Calculated properties

Q: What does DFT (PBEsol) give for TiFeH2 (Cmmm) (remark: doubtful)?
A: The unit cell volume is 115.3 Å³, the number of formula units Z is 4 and the volume per atom is 7.205 Å³.

Q: What does DFT (PBEsol) give for Ti4Nb3Al9 (P4/mmm)?
A: The unit cell volume is 255.1 Å³ and the number of atoms in the cell is 16.